formula & space group & theory & result \\
\hline
ZnInPS & R3m & BLYP & unit cell volume (hexagonal axes, Z = 3) 304.0 Å³; volume per atom 25.33 Å³ \\
CoPd3Ge2Si2 & Pm & PET-OMat-S (machine-learned potential) & unit cell volume 119.4 Å³; number of atoms in the cell 8 \\
SrAl2 & P6/mmm & PET-OMat-S (machine-learned potential) & unit cell volume (Z = 1) 81.53 Å³ \\
B$_2$C$_2$Tb & P4/mbm & DFT-PBE & unit cell volume (Z = 2) 103.3 Å³ \\
CuNi & P-6m2 & SevenNet-0 (machine-learned potential) & unit cell volume (2 atoms) 22.43 Å³; volume per atom 11.22 Å³ \\
AlB$_4$Ta & Pmmm & DFT-PBE & unit cell volume 53.11 Å³; number of formula units Z 1; volume per atom 8.851 Å³ \\
Hf2TiGeO8 & P2 & DFT-PBEsol & unit cell volume 148.2 Å³; number of formula units Z 1 \\
Y2ZrP3 & Fmmm & hybrid DFT (HSE06) & unit cell volume 502.1 Å³; number of formula units Z 4 \\
BaSb & P6$_3$/mmc & SCAN+rVV10 & unit cell volume (Z = 2) 172.0 Å³; volume per atom 43.01 Å³ \\
C$_7$Si$_6$Ta & R3m & DFT-PBEsol & unit cell volume (hexagonal axes) 456.8 Å³; number of atoms in the cell 42; volume per atom 10.88 Å³ \\
Fe$_6$N$_2$NiPt & I4/mmm & DFT-PBEsol & unit cell volume 213.4 Å³; number of atoms in the cell 20; volume per atom 10.67 Å³ \\
CaCuO$_7$P$_2$ & P2$_1$/c & DFT-PBE & unit cell volume (44 atoms) 542.1 Å³ \\
Al$_4$InRh$_5$ & P4/mmm & r2SCAN+SOC & unit cell volume 138.8 Å³; number of formula units Z 1 \\
CN$_2$Ta$_2$W & P3m1 & PET-MAD-S 1.6 (machine-learned potential) & unit cell volume (6 atoms) 64.49 Å³ \\
K3Cu4Se4 & Amm2 & r2SCAN+rVV10 & unit cell volume 502.5 Å³; number of atoms in the cell 22 \\
C$_2$Nb$_2$Zr & Immm & PET-MAD-S 1.6 (machine-learned potential) & unit cell volume 140.9 Å³; number of atoms in the cell 10; volume per atom 14.09 Å³ \\
AgCuLa$_2$ & P4/mmm & DFT-PBEsol & unit cell volume 98.14 Å³; number of atoms in the cell 4 \\
Al$_2$As$_4$B$_3$Sb & R3m & HSE03 & unit cell volume (hexagonal axes) 543.7 Å³; number of atoms in the cell 30 \\
AuCsLiSb & R3m & r2SCAN+rVV10 & unit cell volume (hexagonal axes, Z = 3) 374.8 Å³ \\
C$_2$CrN$_4$Nb$_4$V & Cm & DFT-PBEsol & unit cell volume (Z = 2) 241.0 Å³; volume per atom 10.04 Å³ \\
S$_3$SnZn & R3c & DFT-PBE & unit cell volume (hexagonal axes) 620.6 Å³; number of atoms in the cell 30; volume per atom 20.69 Å³ \\
RuB2 & Pmmn & CHGNet 0.3.0 (machine-learned potential) & unit cell volume 54.73 Å³; number of atoms in the cell 6; volume per atom 9.122 Å³ \\
Mg$_3$S$_4$Sr & P4/mmm & vdW-DF & unit cell volume (8 atoms) 173.8 Å³ \\
Bi$_2$Se$_3$ & C2/m & r2SCAN+D4 & unit cell volume (Z = 4) 603.0 Å³ \\
HfO$_4$Sn & P2$_1$/c & DFT-PBE & unit cell volume (Z = 2) 152.6 Å³; volume per atom 12.71 Å³ \\
LaNi$_2$Pd$_3$ & P6/mmm & MACE-MPA-0 (machine-learned potential) & unit cell volume 104.1 Å³; number of formula units Z 1; volume per atom 17.35 Å³ \\
ORa$_2$Se & Pmmn & DFT (r2SCAN) & unit cell volume 260.1 Å³; number of atoms in the cell 8 \\
I$_6$Mg$_2$Mn & P-31m & r2SCAN+U+rVV10 & unit cell volume (9 atoms) 307.5 Å³; volume per atom 34.17 Å³ \\
GdHfKO$_4$ & P-42$_1$m & DFT (r2SCAN) & unit cell volume (28 atoms) 425.6 Å³ \\
GaN$_6$Sc$_5$ & P-6m2 & DFT (LDA) & unit cell volume (Z = 1) 149.4 Å³; volume per atom 12.45 Å³ \\
GaIn$_2$Sb$_3$ & P3m1 & DFT (r2SCAN) & unit cell volume (Z = 1) 199.0 Å³; volume per atom 33.17 Å³ \\
InNb$_3$Ru$_4$ & R-3m & hybrid DFT (HSE06) & unit cell volume (hexagonal axes) 374.7 Å³; number of formula units Z 3 \\